When Sr vacancy in Sr2Bi2O2Se3 in C2/m (in the growth that favours it most) is calculated with r2SCAN with HSE06 band edges (remark: further charges may be stable), the formation energy with Fermi level at valence band top (charge +2) is 2.45 eV, the formation energy with Fermi level at valence band top (charge +1) is 3.33 eV, the formation energy with Fermi level at valence band top (charge 0) is 2.42 eV and the formation energy with Fermi level at valence band top (charge -2) is 2.57 eV.

We ran r2SCAN with HSE06 band edges on interstitial H in Ag2ZnIn2S5 in Cm (in the growth that favours it most) and found that its formation energy with Fermi level at valence band top (charge +1) is 0.32 eV, its formation energy with Fermi level at valence band top (charge 0) is 1.54 eV and its formation energy with Fermi level at valence band top (charge -1) is 2.87 eV.

When a vacancy on the silver sublattice in Ag2 Al1 In1 Te4 in I-4, #82 (site 2c at 0 0.5 0.25, in the growth that favours it most) is calculated with r2SCAN+rVV10 with HSE06 band edges, the formation energy with Fermi level at valence band top (charge 0) is 0.65 eV and the formation energy with Fermi level at valence band top (charge -1) is 0.70 eV.

We ran r2SCAN+rVV10 with HSE06 band edges on tin on the mercury site in Ag2 Hg1 Se4 Sn1 in Pmn2_1, #31 (in the growth that favours it most) (remark: further charges may be stable) and found that its formation energy with Fermi level at valence band top (charge +2) is 0.11 eV and its formation energy with Fermi level at valence band top (charge +1) is 0.44 eV.

We ran r2SCAN with HSE06 band edges on a vacancy on the tin sublattice in O4 Sn2 Ti1 in P4_2/mbc, #135 (in the growth that favours it most) (remark: further charges may be stable) and found that its formation energy with Fermi level at valence band top (charge -1) is 3.14 eV and its formation energy with Fermi level at valence band top (charge -2) is 3.29 eV.

We ran r2SCAN with HSE06 band edges on Si on Cu's site in Cu2CdSiS4 in Pmn21 (in the growth that favours it most) and found that its formation energy with Fermi level at valence band top (charge +3) is 0.61 eV, its formation energy with Fermi level at valence band top (charge +2) is 1.27 eV, its formation energy with Fermi level at valence band top (charge +1) is 1.54 eV, its formation energy with Fermi level at valence band top (charge 0) is 3.51 eV, its formation energy with Fermi level at valence band top (charge -1) is 4.80 eV and its formation energy with Fermi level at valence band top (charge -2) is 7.36 eV.

When Ho on Sb's site in WSb2O6 in P-1 (site 2i at 0.42 0.37 0.33, in the growth that favours it most) is calculated with r2SCAN with HSE06 band edges (remark: further charges may be stable), the formation energy with Fermi level at valence band top (charge 0) is 1.14 eV.

We ran r2SCAN with HSE06 band edges on interstitial Sc in Sc2Se2S in C2/m (in the growth that favours it most) (remark: further charges may be stable) and found that its formation energy with Fermi level at valence band top (charge +3) is -3.25 eV and its formation energy with Fermi level at valence band top (charge +2) is -1.85 eV.

When a substitutional zirconium impurity at the promethium site in Cs3 Pm1 Pr2 S6 in C2/m, #12 (in the growth that favours it most) is calculated with r2SCAN+rVV10 with HSE06 band edges (remark: further charges may be stable), the formation energy with Fermi level at valence band top (charge +1) is -1.96 eV, the formation energy with Fermi level at valence band top (charge 0) is 0.68 eV and the formation energy with Fermi level at valence band top (charge -1) is 4.10 eV.

When a vacancy on the selenium sublattice in Mg3 Se4 Zn1 in P-43m, #215 (in the growth that favours it most) is calculated with r2SCAN+rVV10 with HSE06 band edges (remark: further charges may be stable), the formation energy with Fermi level at valence band top (charge +2) is -0.83 eV, the formation energy with Fermi level at valence band top (charge +1) is 0.97 eV, the formation energy with Fermi level at valence band top (charge 0) is 2.71 eV, the formation energy with Fermi level at valence band top (charge -1) is 5.89 eV and the formation energy with Fermi level at valence band top (charge -2) is 9.50 eV.

We ran r2SCAN with HSE06 band edges on niobium on the copper site in Cu1 Nb1 S3 in Pnma, #62 (in the growth that favours it most) (remark: further charges may be stable) and found that its formation energy with Fermi level at valence band top (charge +3) is -0.32 eV, its formation energy with Fermi level at valence band top (charge +2) is 0.35 eV, its formation energy with Fermi level at valence band top (charge +1) is 0.91 eV and its formation energy with Fermi level at valence band top (charge 0) is 1.71 eV.

When Al vacancy in Cu2GaAlTe4 in I-4 (in the growth that favours it most) is calculated with r2SCAN+rVV10 with HSE06 band edges, the formation energy with Fermi level at valence band top (charge 0) is 2.10 eV, the formation energy with Fermi level at valence band top (charge -1) is 2.16 eV, the formation energy with Fermi level at valence band top (charge -2) is 2.55 eV and the formation energy with Fermi level at valence band top (charge -3) is 3.28 eV.

When a substitutional chlorine impurity at the oxygen site in I1 Mo1 O6 Rb1 in Pna2_1, #33 (site 4a at 0.07 0.16 0.56, in equilibrium with the phases into which the crystal would decompose) is calculated with r2SCAN with HSE06 band edges (remark: further charges may be stable), the formation energy with Fermi level at valence band top (charge +1) is -0.23 eV.

When a substitutional silicon impurity at the phosphorus site in P8 Sr5 in C2/m, #12 (site 4i at 0.45 0 0.34, in the growth that favours it most) is calculated with r2SCAN+rVV10 with HSE06 band edges (remark: further charges may be stable), the formation energy with Fermi level at valence band top (charge +1) is 0.37 eV and the formation energy with Fermi level at valence band top (charge -1) is 0.84 eV.

When a vacancy on the gallium sublattice in Ga1 O4 V1 in Cmcm, #63 (in the growth that favours it most) is calculated with r2SCAN with HSE06 band edges (remark: further charges may be stable), the formation energy with Fermi level at valence band top (charge +2) is 4.74 eV, the formation energy with Fermi level at valence band top (charge +1) is 5.38 eV, the formation energy with Fermi level at valence band top (charge 0) is 6.34 eV, the formation energy with Fermi level at valence band top (charge -1) is 7.71 eV, the formation energy with Fermi level at valence band top (charge -2) is 9.38 eV and the formation energy with Fermi level at valence band top (charge -3) is 11.13 eV.

When Cl on O's site in Cu2MgO4 in I41/a (in equilibrium with the phases into which the crystal would decompose) is calculated with r2SCAN with HSE06 band edges (remark: further charges may be stable), the formation energy with Fermi level at valence band top (charge +1) is 1.79 eV and the formation energy with Fermi level at valence band top (charge 0) is 3.79 eV.